Calculated properties

compound  symmetry  functional  result
ZnAgAu₂Sc₂Mg₂  P-4m2  HSEsol  volume of the unit cell 143.4 Å³; number of atoms in the cell 8
Al₂CuS₃Br  Cm  PBEsol+U  unit cell volume 294.0 Å³; number of atoms in the cell 14
BiSb₂Te₄  R-3m  optB86b-vdW  cell volume (hexagonal axes, Z = 3) 687.8 Å³
Ru₂MgCa₂  Immm  PET-OMat-S (machine-learned potential)  volume of the unit cell 221.1 Å³; number of atoms in the cell 10
BeSO₄  I-4  DFT-PBEsol  unit cell volume (Z = 2) 142.2 Å³; volume per atom 11.85 Å³
PbS  Amm2  DFT-r2SCAN  unit cell volume (Z = 6) 367.4 Å³
GaSb  -  DFT (LDA)  unit cell volume 221.0 Å³; number of atoms in the cell 8
Ta₅Ti₃Ca₆N₁₄  R-3m  DFT-r2SCAN  conventional cell volume (hexagonal axes) 971.0 Å³; number of atoms in the cell 84
IrRhV  Cmcm  DFT-r2SCAN  unit-cell volume 163.3 Å³; number of formula units Z 4
ZnNb₂Hf₂  I4/mmm  DFT-r2SCAN  unit cell volume 187.8 Å³; number of atoms in the cell 10
GaLuSe₂  R-3m  DFT-PBEsol  volume of the conventional unit cell (hexagonal axes, Z = 3) 291.7 Å³; volume per atom 24.31 Å³
Sc₅RbSe₈  C2/m  DFT-r2SCAN  unit cell volume (28 atoms) 726.2 Å³
La8LuSc5Al2O24  P-1  DFT-r2SCAN  volume of the conventional unit cell 516.0 Å³; number of atoms in the cell 40; volume per atom 12.90 Å³
AlIn₆P₃As₄  R3m  MACE-MPA-0 (machine-learned potential)  cell volume (hexagonal axes, Z = 3) 909.6 Å³
RbK3Br4  Pm-3m  DFT-PBE  unit cell volume 313.4 Å³; number of atoms in the cell 8; volume per atom 39.18 Å³
WNb₄  I4/m  DFT-PBEsol  volume of the conventional unit cell 170.6 Å³; number of formula units Z 2
YBS3  Pna21  DFT-r2SCAN  volume of the unit cell 385.2 Å³; number of atoms in the cell 20; volume per atom 19.26 Å³
SnAuLu  P6₃mc  SevenNet-0 (machine-learned potential)  cell volume V 140.4 Å³; number of formula units Z 2
In₂RhLi  Fm-3m  DFT-PBE  unit cell volume (16 atoms) 277.9 Å³
La4SnPbGe4  P4/m  optPBE-vdW  cell volume (10 atoms) 274.4 Å³; volume per atom 27.44 Å³
TiHfMgO₅  Amm2  DFT-PBEsol  unit cell volume (Z = 4) 392.5 Å³
FeSiB  C2/m  DFT-r2SCAN  unit cell volume (12 atoms) 119.9 Å³
Ca3PdZn2  Pnma  DFT-r2SCAN  volume of the unit cell 624.0 Å³; number of formula units Z 4; volume per atom 26.00 Å³
Cu₃Ni₃Sc₂  R32  AM05  unit cell volume (hexagonal axes, 24 atoms) 313.2 Å³; volume per atom 13.05 Å³
AgPtCa₆  Amm2  r2SCAN+SOC  unit cell volume 518.0 Å³; number of formula units Z 2
Sn₃InAu₂  P-4m2  DFT-r2SCAN  volume of the unit cell 148.9 Å³; number of atoms in the cell 6
PtLiF₆  R-3  DFT-PBEsol  unit cell volume (hexagonal axes, Z = 3) 293.7 Å³; volume per atom 12.24 Å³
NiCs₂F₆  Fm-3m  DFT-PBEsol  volume of the unit cell (36 atoms) 691.7 Å³
Hf₃ScC₂S₂  P3m1  HSE12s  unit cell volume 119.1 Å³; number of atoms in the cell 8
Ti₂CO  R-3m  DFT-r2SCAN  volume of the unit cell (hexagonal axes, Z = 3) 119.9 Å³
LiRhIn  Pmmm  DFT-r2SCAN  cell volume V (Z = 1) 57.39 Å³; volume per atom 19.13 Å³
ZnAuRuZr  I-4m2  AM05  unit cell volume (Z = 2) 127.2 Å³